Task: estimate the HSE06 result for Mg at the Hf position complexed with Mg at the Hf position in polar orthorhombic HfO2 [Pca2_1] (remark: Mg_Hf–Mg_Hf(-4) may not be converged).
Answer: μ_spin(q = -4) 0 μ_B

Task: estimate the HSE06 result for Si at the Ga position complexed with a N vacancy in GaN.
Answer: μ_spin(q = +2) 0 μ_B, μ_spin(q = +1) 1 μ_B and μ_spin(q = 0) 0 μ_B